Compound  Symmetry  Method  V/N [Å^3/atom]
C14H12N6O6Zn  P2_1/c  r2SCAN+rVV10  9.0
IrPt4Ni3 intermetallic  I4/mmm  HSE  13.8
manganese palladium boride Mn2Pd6B  Fm-3m  r²SCAN  14.3
MgNbNi2  Fm-3m  r²SCAN  13.9
Ge2LaNiSi  I4mm  MACE-MPA-0 (machine-learned potential)  18.5
TiRuP  Pnma  r²SCAN  13.7
Zr3Mo intermetallic  Imm2  r²SCAN  21.1
La2CuAl intermetallic  P2_1/m  r²SCAN  26.9